1. Fm-3m Au(100) on Pm-3m YPd3(100), fit 2: r2SCAN+rVV10 interfacial work of separation 3.51 J m⁻², d_min (film–substrate) 2.92 Å, work function of Au minus that of YPd3 1.50 eV
2. ZrSi2(010) [Cmcm] deposited on KPrO2(10-14) [R-3m]: r2SCAN+rVV10 (remark: this method failed a lab check: work of separation) interfacial work of separation 2.26 J m⁻²
3. TiAl(101)/rock salt-structured MgO(110): r2SCAN+rVV10 (remark: this method failed a lab check: a work of adhesion's change between two substrates) interfacial work of separation 2.00 J m⁻², adhesion work (no more than twice the surface energy of the metal) 2.00 J m⁻², wetting angle θ 91 degrees
4. Fd-3m LiGa(110) on F-43m BN(110): r2SCAN+rVV10 (remark: this method failed a lab check: work of separation) interfacial work of separation 0.890 J m⁻²
5. KDyS2(10-14) [R-3m] deposited on GeTe(11-20) [R3m]: r2SCAN+rVV10 interfacial work of separation 0.44 J m⁻², d_min (film–substrate) 2.43 Å, interface dipole potential -0.90 eV
6. MnPt(110) [P4/mmm] deposited on TiO2(112) [I41/amd]: r2SCAN+rVV10 (remark: this method failed a lab check: work of separation) interfacial work of separation 1.43 J m⁻²
7. AgAlO2(10-10) [P63/mmc] deposited on Ba2ZnAs2(110) [Ibam]: r2SCAN+rVV10 interfacial work of separation 0.72 J m⁻², d_min (film–substrate) 2.50 Å, interface dipole potential 1.35 eV
8. P21/m TiS3(101) on Cm AlGa3N4(010) [wurtzite (11-20)]: r2SCAN+rVV10 interfacial work of separation 0.37 J m⁻², d_min (film–substrate) 2.43 Å, interface dipole potential -0.04 eV
9. Pnma PtSi(100) on Fm-3m Rh(111): r2SCAN+rVV10 interfacial work of separation 4.12 J m⁻², d_min (film–substrate) 2.22 Å, work function of PtSi minus that of Rh -0.0706 eV
10. SnSb2Te4(0001) [R-3m] deposited on BaBr2(001) [Pnma]: r2SCAN+rVV10 interfacial work of separation 0.24 J m⁻², d_min (film–substrate) 3.44 Å, interface dipole potential -0.11 eV
11. Ta2Si(112) [I4/mcm] deposited on Zr(0001) [P63/mmc]: r2SCAN+rVV10 interfacial work of separation 4.14 J m⁻², d_min (film–substrate) 2.70 Å, work function of Ta2Si minus that of Zr -0.32 eV
12. P4/mbm V3B2(110) on Ia-3 In2O3(110): r2SCAN+rVV10 (remark: this method failed a lab check: work of separation) interfacial work of separation 4.39 J m⁻²
13. As(0001) [R-3m] deposited on CuBr(110) [F-43m]: r2SCAN+rVV10 (remark: this method failed a lab check: work of separation) interfacial work of separation 0.23 J m⁻²
14. Al(100) [Fm-3m] deposited on CoAsS(010) [Pca21]: r2SCAN+rVV10 (remark: this method failed a lab check: work of separation) interfacial work of separation 1.58 J m⁻²
15. Cr2AlC(0001) [P63/mmc] deposited on BaO(100) [Fm-3m]: r2SCAN+rVV10 (remark: this method failed a lab check: work of separation) interfacial work of separation 0.884 J m⁻²
16. Sb2S3(100) [Pnma] deposited on Mg2Si(111) [Fm-3m]: r2SCAN+rVV10 interfacial work of separation 0.506 J m⁻², d_min (film–substrate) 2.48 Å, interface dipole potential 0.942 eV
17. Os(0001)/CuAl2-structured Mo2B(101): r2SCAN+rVV10 interfacial work of separation 5.41 J m⁻², adhesion work (no more than twice the surface energy of the metal) 5.41 J m⁻², wetting angle θ 61 degrees, interfacial distance 1.85 Å
18. Ta3B2(100) [P4/mbm] deposited on Te(10-10) [P3121]: r2SCAN+rVV10 (remark: this method failed a lab check: work of separation) interfacial work of separation 3.27 J m⁻²
19. ThTe(110) [Pm-3m] deposited on BiS2(110) [C2/m]: r2SCAN+rVV10 (remark: this method failed a lab check: work of separation) interfacial work of separation 2.31 J m⁻²
20. F-43m GaAs(110) on I4/mmm Sr2ZnN2(001): r2SCAN+rVV10 interfacial work of separation 0.524 J m⁻², d_min (film–substrate) 3.14 Å, interface dipole potential 2.21 eV
21. W(110)/rock salt-structured TiN(001): r2SCAN+rVV10 interfacial work of separation 3.24 J m⁻², adhesion work (no more than twice the surface energy of the metal) 3.24 J m⁻², wetting angle θ 100 degrees, interfacial distance 2.12 Å
22. GeO2(110) [P42/mnm] deposited on InAs(110) [F-43m]: r2SCAN+rVV10 interfacial work of separation 1.11 J m⁻², d_min (film–substrate) 2.16 Å, interface dipole potential 1.48 eV
23. Fe4N(111) [Pm-3m] deposited on KPrTe2(0001) [R-3m]: r2SCAN+rVV10 (remark: this method failed a lab check: work of separation) interfacial work of separation 0.43 J m⁻²
24. RuAl(100) [Pm-3m] deposited on HfO2(11-1) [P21/c]: r2SCAN+rVV10 (remark: this method failed a lab check: work of separation) interfacial work of separation 2.07 J m⁻²
25. Ag(001)/V-terminated cubic perovskite-structured SrVO3(001): r2SCAN+rVV10 interfacial work of separation 0.98 J m⁻², adhesion work (no more than twice the surface energy of the metal) 0.98 J m⁻², wetting angle θ 104 degrees, interfacial distance 2.41 Å
26. PtCoO2(11-20) [R-3m] deposited on TaN(100) [Fm-3m], fit 2: r2SCAN+rVV10 interfacial work of separation 3.06 J m⁻², d_min (film–substrate) 2.04 Å, work function of PtCoO2 minus that of TaN 1.65 eV
27. Zr3O(0001) [R-3c] deposited on Se(10-10) [P3121]: r2SCAN+rVV10 (remark: this method failed a lab check: work of separation) interfacial work of separation 4.48 J m⁻²
28. Bi4Se3(0001) [R-3m] deposited on Fe(110) [Im-3m]: r2SCAN+rVV10 interfacial work of separation 2.07 J m⁻², d_min (film–substrate) 2.33 Å, work function of Bi4Se3 minus that of Fe 0.03 eV
29. BN(110) [F-43m] deposited on GaAs(110) [F-43m]: r2SCAN+rVV10 interfacial work of separation 0.247 J m⁻², d_min (film–substrate) 3.16 Å, interface dipole potential -0.0799 eV
30. TiRe(111) [Pm-3m] deposited on LaNi2(111) [Fd-3m]: r2SCAN+rVV10 interfacial work of separation 3.49 J m⁻², d_min (film–substrate) 2.38 Å, work function of TiRe minus that of LaNi2 1.53 eV
31. LaAlO3(110) [Pm-3m] deposited on BN(110) [F-43m]: r2SCAN+rVV10 interfacial work of separation 1.62 J m⁻², d_min (film–substrate) 1.53 Å, interface dipole potential -2.02 eV
32. SrZn2P2(10-11) [P-3m1] deposited on Ba2SnO4(001) [I4/mmm]: r2SCAN+rVV10 interfacial work of separation 0.88 J m⁻², d_min (film–substrate) 2.12 Å, interface dipole potential 2.47 eV